First-principles data

| formula | space group | system | method | result |
|---|---|---|---|---|
| Lu3Co | Pnma, orthorhombic | - | DFT-r2SCAN | hydrostatic bulk modulus 56.9 GPa |
| Ba2MnPuO6 | Fm-3m | - | r2SCAN+U | energy above hull 22 meV/atom; density 7.58 g/cm³; formation energy with spin-orbit coupling -3.020 eV/atom |
| SnGe6C | P3m1, trigonal | - | MACE-MPA-0 (machine-learned potential) | volume 22.0 Å³/atom |
| Mg5Sn3Ge2P10 | Pna21 | - | DFT-r2SCAN | volume 23.9 Å³/atom |
| FeCo5 | Cmmm, orthorhombic | - | DFT-r2SCAN | site moments (Fe) 3.00 μB |
| SrRhAl3 | P4/nmm, tetragonal | - | DFT-r2SCAN | interband ε2 (0.5 eV) 18; interband ε2 (0.75 eV) 27; interband ε2 (1 eV) 34; interband ε2 (1.25 eV) 38; interband ε2 (1.5 eV) 25; interband ε2 (2 eV) 19 |
| NaVF3 | Pnma, orthorhombic | - | r2SCAN+U | net moment 0.00 μB/atom |
| Ba3Mg4Pd4 | Immm, orthorhombic | - | DFT-r2SCAN | energy of formation -0.50 eV/atom |
| Sc3CSbN | P-3m1, trigonal | - | DFT-r2SCAN | shear modulus 72.1 GPa; Young's modulus 179 GPa; Poisson ratio 0.24; density 4.96 g/cm³; hydrostatic bulk modulus 115 GPa; universal anisotropy index 0.13 |
| Tl3OAt(10-10) surface | P63/mmc, hexagonal | 12.4 Å slab | DFT-HSE06 | calculated smallest direct gap 2.235 eV |
| (C3H5ON2)(NO3) | Cc | - | r2SCAN+rVV10 | distance to the next valence band 0.01 eV |
| ilmenite-type cobalt titanate | - | - | PBEsol+U | highest polar longitudinal frequency 727 cm-1 |